{"compound": "fluorite-type CoSi2", "space_group": "Fm-3m", "method": "r²SCAN+rVV10", "unit-cell volume [Å³]": 149.4, "number of atoms in the cell": 12}
{"compound": "ZrPtGe", "space_group": "F-43m", "method": "GGA-PBE", "unit-cell volume [Å³]": 240.0, "number of formula units Z": 4}
{"compound": "InNpI4", "space_group": "C2/c", "method": "r²SCAN+rVV10", "unit-cell volume [Å³]": 1062, "number of atoms in the cell": 24, "volume per atom [Å³]": 44.27}
{"compound": "NaBaLaBr6", "space_group": "P3", "method": "MACE-MPA-0 (machine-learned potential)", "unit-cell volume (Z = 1) [Å³]": 281.9}
{"compound": "ScNi4Cd", "space_group": "F-43m", "method": "N12", "unit-cell volume (Z = 4) [Å³]": 313.9}
{"compound": "PdTe", "space_group": "Fm-3m", "method": "DFT-LDA", "unit-cell volume (Z = 4) [Å³]": 161.9, "volume per atom [Å³]": 20.24}
{"compound": "Re3Pb", "space_group": "P4mm", "method": "GGA-PBEsol", "unit-cell volume (4 atoms) [Å³]": 70.16, "volume per atom [Å³]": 17.54}
{"compound": "CoV3P4", "space_group": "Pm", "method": "GGA-PBEsol", "unit-cell volume (Z = 1) [Å³]": 100.2}